At the DFT (r2SCAN) level, CrTi2Si2 (#127) shows a free-carrier plasma energy without interband screening of 2.66 eV, a lowest principal unscreened plasma frequency of 2.54 eV, a lowest plasmon energy ħω_pl of 19.30 eV, a solar-weighted absorptance of an optically thick sample of 45 %, a luminous transmittance T_lum for a 10 nm thin film of 18 % and a width of the energy range where the principal components of Re ε differ in sign of 0.00 eV.

According to DFT (r2SCAN), InPd3Sb2 (#11) has a free-carrier plasma energy without interband screening of 4.48 eV, a lowest principal unscreened plasma frequency of 3.46 eV, a lowest plasmon energy ħω_pl of 14.13 eV, a LSPR quality factor −ε′/ε″ (λ = 633 nm) of 0.34, a solar-weighted absorptance of an optically thick sample of 36 % and a luminous transmittance T_lum for a 10 nm thin film of 22 %.

According to DFT (r2SCAN), Al3Pd4Ba2 (#64) has a free-carrier plasma energy without interband screening of 3.09 eV, a lowest principal unscreened plasma frequency of 2.61 eV, a lowest plasmon energy ħω_pl of 11.95 eV, a LSPR quality factor −ε′/ε″ (λ = 633 nm) of 0.27, a solar-weighted absorptance of an optically thick sample of 42 % and a luminous transmittance T_lum for a 10 nm thin film of 36 %.

According to DFT (r2SCAN), Cr3W4V (#123) has a free-carrier plasma energy without interband screening of 5.35 eV, a lowest principal unscreened plasma frequency of 5.03 eV, a lowest plasmon energy ħω_pl of 12.36 eV, a solar-weighted absorptance of an optically thick sample of 38 %, a luminous transmittance T_lum for a 10 nm thin film of 14 % and a width of the energy range where the principal components of Re ε differ in sign of 0.00 eV.

According to DFT (r2SCAN), CoScSi2 (#71) has a free-carrier plasma energy without interband screening of 3.09 eV, a lowest principal unscreened plasma frequency of 2.00 eV, a lowest plasmon energy ħω_pl of 18.66 eV, a solar-weighted absorptance of an optically thick sample of 49 %, a luminous transmittance T_lum for a 10 nm thin film of 29 % and a width of the energy range where the principal components of Re ε differ in sign of 0.00 eV.

At the DFT (r2SCAN) level, Ca2Au17 (R-3m) shows a free-carrier plasma energy without interband screening of 4.70 eV, a lowest principal unscreened plasma frequency of 3.82 eV, a LSPR quality factor −ε′/ε″ (λ = 633 nm) of 1.4, a solar-weighted absorptance of an optically thick sample of 30 %, a luminous transmittance T_lum for a 10 nm thin film of 43 % and a width of the energy range where the principal components of Re ε differ in sign of 0.00 eV.

According to DFT (r2SCAN), Rh2NiHf (#123) has a free-carrier plasma energy without interband screening of 4.94 eV, a lowest principal unscreened plasma frequency of 4.73 eV, a lowest plasmon energy ħω_pl of 10.12 eV, a solar-weighted absorptance of an optically thick sample of 43 %, a luminous transmittance T_lum for a 10 nm thin film of 20 % and a width of the energy range where the principal components of Re ε differ in sign of 0.00 eV.

According to r²SCAN+rVV10, TaSiSe (#129) has a free-carrier plasma energy without interband screening of 3.85 eV, a lowest principal unscreened plasma frequency of 1.80 eV, a lowest plasmon energy ħω_pl of 20.57 eV, a solar-weighted absorptance of an optically thick sample of 57 %, a luminous transmittance T_lum for a 10 nm thin film of 40 % and a width of the energy range where the principal components of Re ε differ in sign of 0.12 eV.

According to r²SCAN+rVV10, Ba2IrBiN (P4/mmm) has a free-carrier plasma energy without interband screening of 4.13 eV, a lowest principal unscreened plasma frequency of 1.44 eV, a lowest plasmon energy ħω_pl of 7.79 eV, a solar-weighted absorptance of an optically thick sample of 51 % and a width of the energy range where the principal components of Re ε differ in sign of 0.64 eV.

At the DFT (r2SCAN) level, MoIr2Pt (Ama2) shows a free-carrier plasma energy without interband screening of 3.81 eV, a lowest principal unscreened plasma frequency of 3.03 eV, a solar-weighted absorptance of an optically thick sample of 35 %, a luminous transmittance T_lum for a 10 nm thin film of 9 %, a width of the energy range where the principal components of Re ε differ in sign of 0.00 eV and an average interband contribution to Im(ε) in the 800–2500 nm range of 60.

At the DFT (r2SCAN) level, Ag4Ca3Sr3 (#38) shows a free-carrier plasma energy without interband screening of 3.03 eV, a lowest principal unscreened plasma frequency of 2.89 eV, a lowest plasmon energy ħω_pl of 4.47 eV, an extent of the optically clear region above the plasmon energy of 0.00 eV, a LSPR quality factor −ε′/ε″ (λ = 633 nm) of 1.4 and a solar-weighted absorptance of an optically thick sample of 29 %.

At the DFT (r2SCAN) level, AuCuRhSc (#47) shows a free-carrier plasma energy without interband screening of 3.25 eV, a lowest principal unscreened plasma frequency of 3.14 eV, a lowest plasmon energy ħω_pl of 11.71 eV, a solar-weighted absorptance of an optically thick sample of 40 %, a luminous transmittance T_lum for a 10 nm thin film of 12 % and a width of the energy range where the principal components of Re ε differ in sign of 0.00 eV.